First-principles data

Task: estimate the DFT-HSE06 result for Mn3TeO8 (C2/m).
Answer: calculated smallest valence-to-conduction band separation at the same k-point 2.31 eV and calculated band gap with SOC 2.17 eV